Task: estimate the LDA result for body-centered cubic Mg.
Answer: unit cell volume 42.96 Å³ and number of atoms in the cell 2

Task: estimate the PBEsol result for ZnHg2TeSe2 (space group Cmc21).
Answer: volume of the conventional unit cell (24 atoms) 682.1 Å³

Q: What does HSE06 give for Ag2SiS3 (space group Cmc21, #36)?
A: The volume of the unit cell is 520.3 Å³ and the number of atoms in the cell is 24.

Task: estimate the GAM result for UNa2O4 (space group Cmmm, #65).
Answer: unit cell volume 237.8 Å³ and number of formula units Z 2

Q: What does r2SCAN give for CaRa3F8 (space group I4/mmm, #139)?
A: The conventional cell volume is 466.1 Å³ and the number of atoms in the cell is 24.

Task: estimate the PET-OMat-S+D3(BJ) (machine-learned potential) result for NiSrF4 (space group Cmc21, #36) (remark: not the ground state).
Answer: unit-cell volume 328.7 Å³ and number of formula units Z 4

Task: estimate the GFN1-xTB (tight binding) result for wurtzite BeTe (space group P63mc, #186).
Answer: cell volume V (Z = 2) 85.66 Å³

Task: estimate the r2SCAN result for TiNi2Si6 (space group P-3m1).
Answer: unit cell volume 126.6 Å³ and number of atoms in the cell 9

Q: What does PET-OMat-S (machine-learned potential) give for ScTiN (space group Pnma)?
A: The unit-cell volume is 171.6 Å³ and the number of formula units Z is 4.

Q: What does r2SCAN give for GaAlCa3As4 (space group C2, #5)?
A: The unit cell volume is 872.0 Å³ and the number of atoms in the cell is 36.

Q: What does SevenNet-0 (machine-learned potential) give for In2ZnO2Se2 (space group C2, #5)?
A: The volume of the conventional unit cell (Z = 2) is 320.2 Å³.

Task: estimate the r2SCAN result for Ir2ThSi2 (space group I4/mmm, #139).
Answer: unit cell volume (10 atoms) 171.4 Å³ and volume per atom 17.14 Å³

Task: estimate the r2SCAN result for Sr3Cu2Au4 (space group C2/m).
Answer: volume of the unit cell 438.3 Å³ and number of atoms in the cell 18

Task: estimate the rev-vdW-DF2 result for CaPS3 (space group C2/m, #12).
Answer: cell volume V (20 atoms) 480.7 Å³ and volume per atom 24.03 Å³

Q: What does r2SCAN+rVV10 give for CrLiS2 (space group I41/amd, #141)?
A: The volume of the unit cell is 246.4 Å³ and the number of formula units Z is 4.

Task: estimate the r2SCAN result for Ga2PtRh4Fe (space group P4/mmm, #123) (remark: doubtful).
Answer: volume of the conventional unit cell (8 atoms) 110.6 Å³